Calculated properties

Au₂SiTe₃ (Cc); r2SCAN+rVV10; hole mass (at 3° from the normal to the ab plane): 0.64 m_e; hole mass (along b): 1.1 m_e; hole mass (at 3° from a): 1.5 m_e
Tl₆Si₂O₇ (P-3); r2SCAN meta-GGA; hole mass (in the ab plane): 0.80 m_e; hole mass (along c): 7.8 m_e
rubidium calcium neodymium chloride (RbCaNdCl₆) (P-31c); r2SCAN+rVV10; hole mass (in the ab plane): 13 m_e; hole mass (along c): 2.6 m_e
cesium calcium yttrium bromide (CsCaYBr₆) (P-31c); r2SCAN+rVV10; hole mass (in the ab plane): 4.7 m_e; hole mass (along c): 10 m_e